[r2SCAN+rVV10] ScZr2Te4 (C2/m, monoclinic): energy above hull = 6 meV/atom, cohesive energy = 4.94 eV/atom, states at Fermi level = 0.46 per eV per atom, unenhanced Sommerfeld coefficient = 7.63 mJ/(mol K²), density = 6.37 g/cm³, formation energy with spin-orbit coupling = -1.193 eV/atom
[DFT (r2SCAN)] Fe2Pd8Bi (C2/m): energy above hull = 20 meV/atom, cohesive energy = 4.21 eV/atom, states at Fermi level = 0.53 per eV per atom, unenhanced Sommerfeld coefficient = 13.8 mJ/(mol K²), density = 11.45 g/cm³, formation energy with spin-orbit coupling = -0.149 eV/atom
[DFT (r2SCAN)] Ba2AgAuZn (P2_1/m, monoclinic): energy above hull = 42 meV/atom, cohesive energy = 2.80 eV/atom, states at Fermi level = 0.56 per eV per atom, unenhanced Sommerfeld coefficient = 6.55 mJ/(mol K²), density = 6.73 g/cm³, formation energy with spin-orbit coupling = -0.436 eV/atom
[DFT (r2SCAN)] Mn2FeGeC (C2/m, monoclinic): energy above hull = 69 meV/atom, cohesive energy = 4.57 eV/atom, states at Fermi level = 0.38 per eV per atom, unenhanced Sommerfeld coefficient = 4.45 mJ/(mol K²), density = 6.78 g/cm³
[DFT (r2SCAN)] YZr2Fe (Immm, orthorhombic): energy above hull = 165 meV/atom, cohesive energy = 4.95 eV/atom, states at Fermi level = 0.76 per eV per atom, unenhanced Sommerfeld coefficient = 7.12 mJ/(mol K²), density = 6.23 g/cm³
[r2SCAN+rVV10] AuSbTe2 (R-3m, rhombohedral): energy above hull = 64 meV/atom, cohesive energy = 2.95 eV/atom, states at Fermi level = 0.32 per eV per atom, unenhanced Sommerfeld coefficient = 3.04 mJ/(mol K²), density = 8.87 g/cm³, formation energy with spin-orbit coupling = -0.029 eV/atom
[DFT (r2SCAN)] YFeCuSi2 (I-4m2, tetragonal): energy above hull = 22 meV/atom, cohesive energy = 4.99 eV/atom, states at Fermi level = 0.41 per eV per atom, unenhanced Sommerfeld coefficient = 4.80 mJ/(mol K²), density = 5.64 g/cm³
[DFT (r2SCAN)] Sr8Zn2In (C2/m, monoclinic): energy above hull = 77 meV/atom, cohesive energy = 1.91 eV/atom, states at Fermi level = 0.54 per eV per atom, unenhanced Sommerfeld coefficient = 14.0 mJ/(mol K²), density = 3.46 g/cm³
[DFT (r2SCAN)] V4MoSn (Cmmm, orthorhombic): energy above hull = 94 meV/atom, cohesive energy = 4.64 eV/atom, states at Fermi level = 0.80 per eV per atom, unenhanced Sommerfeld coefficient = 11.34 mJ/(mol K²), density = 7.76 g/cm³, formation energy with spin-orbit coupling = -0.047 eV/atom
[DFT (r2SCAN)] VWN (P4/nmm, tetragonal): energy above hull = 192 meV/atom, cohesive energy = 6.52 eV/atom, states at Fermi level = 0.41 per eV per atom, unenhanced Sommerfeld coefficient = 2.85 mJ/(mol K²), density = 12.41 g/cm³, formation energy with spin-orbit coupling = -0.705 eV/atom
[DFT (r2SCAN)] ScPd2Cu3 (C2/c, monoclinic): energy above hull = 101 meV/atom, cohesive energy = 4.37 eV/atom, states at Fermi level = 0.38 per eV per atom, unenhanced Sommerfeld coefficient = 5.34 mJ/(mol K²), density = 8.83 g/cm³
[DFT (r2SCAN)] Na4InPu3S8 (R-3m, rhombohedral): energy above hull = 21 meV/atom, cohesive energy = 4.21 eV/atom, states at Fermi level = 0.06 per eV per atom, unenhanced Sommerfeld coefficient = 2.1 mJ/(mol K²), density = 5.35 g/cm³, formation energy with spin-orbit coupling = -1.695 eV/atom
[DFT (r2SCAN)] Mg2Cu4Ga3 (Cmce, orthorhombic): energy above hull = 47 meV/atom, cohesive energy = 3.22 eV/atom, states at Fermi level = 0.33 per eV per atom, unenhanced Sommerfeld coefficient = 7.02 mJ/(mol K²), density = 6.32 g/cm³
[DFT (r2SCAN)] Sc2CrRh5B2 (P4/mbm, tetragonal): energy above hull = 0.0 meV/atom, cohesive energy = 5.88 eV/atom, states at Fermi level = 0.33 per eV per atom, unenhanced Sommerfeld coefficient = 7.7 mJ/(mol K²), density = 8.48 g/cm³
[DFT (r2SCAN)] Cu11Ga9 (P2/m): energy above hull = 4 meV/atom, cohesive energy = 3.53 eV/atom, states at Fermi level = 0.21 per eV per atom, unenhanced Sommerfeld coefficient = 9.8 mJ/(mol K²), density = 8.05 g/cm³
[DFT (r2SCAN)] Sc3Al (P6_3/mmc, hexagonal): energy above hull = 0.0 meV/atom, cohesive energy = 4.21 eV/atom, states at Fermi level = 0.84 per eV per atom, unenhanced Sommerfeld coefficient = 7.92 mJ/(mol K²), density = 3.08 g/cm³
[DFT (r2SCAN)] NbRhPt4 (Cmmm, orthorhombic): energy above hull = 0.0 meV/atom, cohesive energy = 6.30 eV/atom, states at Fermi level = 0.84 per eV per atom, unenhanced Sommerfeld coefficient = 11.82 mJ/(mol K²), density = 17.68 g/cm³, formation energy with spin-orbit coupling = -0.518 eV/atom
[r2SCAN+rVV10] Sr2SnBi2 (Immm, orthorhombic): energy above hull = 39 meV/atom, cohesive energy = 3.27 eV/atom, states at Fermi level = 0.37 per eV per atom, unenhanced Sommerfeld coefficient = 4.35 mJ/(mol K²), density = 6.92 g/cm³, formation energy with spin-orbit coupling = -0.778 eV/atom
[DFT (r2SCAN)] Sc3RhInGa2Ge2 (Amm2, orthorhombic): energy above hull = 20 meV/atom, cohesive energy = 4.49 eV/atom, states at Fermi level = 0.28 per eV per atom, unenhanced Sommerfeld coefficient = 6.03 mJ/(mol K²), density = 6.51 g/cm³
[DFT (r2SCAN)] Nb2Mn4Ga3C3 (C2/c, monoclinic): energy above hull = 52 meV/atom, cohesive energy = 5.06 eV/atom, states at Fermi level = 0.35 per eV per atom, unenhanced Sommerfeld coefficient = 9.8 mJ/(mol K²), density = 7.27 g/cm³
[DFT (r2SCAN)] Y3Sc (Pmmn, orthorhombic): energy above hull = 24 meV/atom, cohesive energy = 4.07 eV/atom, states at Fermi level = 0.87 per eV per atom, unenhanced Sommerfeld coefficient = 8.24 mJ/(mol K²), density = 4.11 g/cm³
[r2SCAN+rVV10] GeTeSe (Immm, orthorhombic): energy above hull = 65 meV/atom, cohesive energy = 3.20 eV/atom, states at Fermi level = 0.23 per eV per atom, unenhanced Sommerfeld coefficient = 1.62 mJ/(mol K²), density = 5.15 g/cm³, formation energy with spin-orbit coupling = -0.108 eV/atom [experiment: GeTeSe (β): density = 5.2 g/cm³ (after shock compression)]
[DFT (r2SCAN)] ScFeRh14 (P4/mmm): energy above hull = 45 meV/atom, cohesive energy = 5.47 eV/atom, states at Fermi level = 1.08 per eV per atom, unenhanced Sommerfeld coefficient = 40.6 mJ/(mol K²), density = 11.48 g/cm³
[DFT (r2SCAN)] Sc5Ru4Cu (P4/mmm, tetragonal): energy above hull = 14 meV/atom, cohesive energy = 5.47 eV/atom, states at Fermi level = 0.52 per eV per atom, unenhanced Sommerfeld coefficient = 12.2 mJ/(mol K²), density = 7.00 g/cm³
[DFT (r2SCAN)] Y3Mn2Ga9 (Immm, orthorhombic): energy above hull = 23 meV/atom, cohesive energy = 3.72 eV/atom, states at Fermi level = 0.29 per eV per atom, unenhanced Sommerfeld coefficient = 9.5 mJ/(mol K²), density = 6.60 g/cm³
[DFT (r2SCAN)] Pd6PtAg (P4/mmm, tetragonal): energy above hull = 18 meV/atom, cohesive energy = 4.16 eV/atom, states at Fermi level = 1.08 per eV per atom, unenhanced Sommerfeld coefficient = 20.40 mJ/(mol K²), density = 12.82 g/cm³, formation energy with spin-orbit coupling = -0.021 eV/atom
[DFT (r2SCAN)] ZrRu4Zn2Ge (P4/mmm): energy above hull = 98 meV/atom, cohesive energy = 5.00 eV/atom, states at Fermi level = 0.71 per eV per atom, unenhanced Sommerfeld coefficient = 13.44 mJ/(mol K²), density = 10.1 g/cm³
[DFT (r2SCAN)] TaCoNiRu (Pmmm, orthorhombic): energy above hull = 31 meV/atom, cohesive energy = 6.16 eV/atom, states at Fermi level = 0.53 per eV per atom, unenhanced Sommerfeld coefficient = 5.00 mJ/(mol K²), density = 12.78 g/cm³, formation energy with spin-orbit coupling = -0.256 eV/atom
[DFT (r2SCAN)] Ni5PtSe8 (F-43m, cubic): energy above hull = 41 meV/atom, cohesive energy = 3.85 eV/atom, states at Fermi level = 0.47 per eV per atom, unenhanced Sommerfeld coefficient = 15.5 mJ/(mol K²), density = 7.36 g/cm³, formation energy with spin-orbit coupling = -0.336 eV/atom
[DFT (r2SCAN)] MoRu6Al5 (Cmmm, orthorhombic): energy above hull = 0.0 meV/atom, cohesive energy = 5.78 eV/atom, states at Fermi level = 0.54 per eV per atom, unenhanced Sommerfeld coefficient = 15.1 mJ/(mol K²), density = 8.57 g/cm³
[r2SCAN+U] orthorhombic perovskite CaCoO3: energy above hull = 102 meV/atom, states at Fermi level = 0.04 per eV per atom, unenhanced Sommerfeld coefficient = 0.40 mJ/(mol K²), density = 4.53 g/cm³
[DFT (r2SCAN)] YPd2Au4 (I4/mmm): energy above hull = 38 meV/atom, cohesive energy = 4.22 eV/atom, states at Fermi level = 0.44 per eV per atom, unenhanced Sommerfeld coefficient = 7.35 mJ/(mol K²), density = 14.04 g/cm³, formation energy with spin-orbit coupling = -0.513 eV/atom